Calculated properties

r2SCAN+SOC predicts that WMoRu₅Ir (space group Amm2) has a cell volume V (Z = 2) of 225.1 Å³. DFT-PBEsol gives Au₂AgPd₂Zn₂ (space group C2/m) a cell volume V of 212.9 Å³ and a number of atoms in the cell of 14. r2SCAN+U gives Bi₂MnTiO₆ (space group P1) a cell volume V (10 atoms) of 144.1 Å³. DFT-PBEsol gives Si₇C (space group Pm) a cell volume V of 137.4 Å³ and a number of atoms in the cell of 8.